DFT results

Q: What does hybrid DFT (HSE06) give for K2AuBr3Cl in Amm2?
A: The unit cell volume (Z = 2) is 479.0 Å³.

Q: What does DFT (LDA) give for NaICl2 in R-3m?
A: The unit cell volume (hexagonal axes, Z = 3) is 327.4 Å³ and the volume per atom is 27.28 Å³.

Q: What does MACE-MPA-0 (machine-learned potential) give for the Zr-Cu-Sn compound ZrCu2Sn2 in I4/mmm?
A: The unit cell volume (Z = 2) is 191.3 Å³ and the volume per atom is 19.13 Å³.

Q: What does DFT-PBEsol give for the Pr-Sc-Pt-Zn compound PrScPt2Zn in F222?
A: The unit cell volume is 395.0 Å³ and the number of formula units Z is 4.